1. CdAl$_7$Ir$_2$Ca$_2$ in P2/m, No. 10: DFT (PBEsol) K$_0$ 82 GPa
2. huntite (CaMg$_3$C$_4$O$_{12}$), evaluated at temperature T = 600 K: DFT (r2SCAN) frequency ω at which the normalized cumulative κ$_L$ of 100 nm grains reaches 90% 329 cm-1
3. Li$_{13}$I$_{17}$ in Fmm2, No. 42: hybrid DFT (HSE06) computed minimum direct band gap 2.89 eV
4. Ti$_2$NpNa$_2$S$_6$ in C2/m, No. 12: DFT (r2SCAN) magnitude of m$_s$(Np) with SOC 3.01 μ_B, magnitude of m$_s$(Ti) with SOC 0.65 μ_B, total spin magnetic moment with spin-orbit coupling 4.87 μB per formula unit
5. SnNaCsF$_6$ in P312, No. 149: DFT (r2SCAN) electron density-of-states effective mass 0.72 mₑ, effective density of states in the conduction band at 300 K 1.5e+19 cm^-3, energy separation between the two lowest conduction bands 2.98 eV, hole effective mass m$_h$* 12 mₑ, valence band DOS mass 20 mₑ, effective density of states at the valence band edge at 300 K 2.2e+21 cm^-3
6. Mn2Os3Si in Cmcm: DFT (r2SCAN) E$_{form}$ -0.24 eV per atom
7. RhCoSrO$_6$ in P1, No. 1: hybrid DFT (HSE06) ε$_{inf}$ 9.15, refractive index (RI) 3.02, birefringence δ 1.536, sub-bandgap reflectance 0.253, electronic contribution to the polarizability 20.4 Å³ per formula unit
8. Al$_8$Ca$_3$Sr in R3m, No. 160: DFT (r2SCAN) reflectance (λ = 450 nm) 62 %, reflectance (λ = 550 nm) 51 %, reflectance (λ = 633 nm) 59 %, reflectance (λ = 650 nm) 60 %